Calculated properties

| compound | space group | functional | energy above hull [meV/atom] | cohesive energy [eV/atom] | states at Fermi level [per eV per atom] | unenhanced Sommerfeld coefficient [mJ/(mol K²)] | density [g/cm³] | formation energy with spin-orbit coupling [eV/atom] |
|---|---|---|---|---|---|---|---|---|
| BaRhSb | P2₁/c, no. 14 | r2SCAN+rVV10 | 0.0 | 4.53 | 0.25 | 1.80 | 7.16 | -0.910 |